At the rev-vdW-DF2 level, In$_{4}$Te$_{3}$ (tetraindium tritelluride) [Pnnm] shows a unit cell volume (28 atoms) of 912.0 Å³. According to r²SCAN+rVV10, Pb$_{3}$Hg$_{2}$S$_{5}$ [R3m] has a unit cell volume (hexagonal axes, 30 atoms) of 796.0 Å³ and a volume per atom of 26.53 Å³.